Calculated properties

Compound; Symmetry; Method; Result
C4H5O2N3; P21; r2SCAN + SOC; "valence spin splitting 0.00 meV; conduction spin splitting 0.00 meV"
C3H4BN2Cl3; P-1; r2SCAN + SOC; "valence spin splitting 0.00 meV; valence spin splitting coefficient α 0.00 eV Å; conduction spin splitting 0.00 meV; conduction spin splitting coefficient α 0.00 eV Å"
CaLaCuTeSe2; Cmcm; r2SCAN + SOC; "valence spin splitting 0.00 meV; valence spin splitting coefficient α 0.00 eV Å; conduction spin splitting 0.00 meV; conduction spin splitting coefficient α 0.00 eV Å"
C14H13AgBF4N5; P-1; r2SCAN + SOC; "valence spin splitting 0.00 meV; valence spin splitting coefficient α 0.00 eV Å; conduction spin splitting 0.00 meV; conduction spin splitting coefficient α 0.00 eV Å"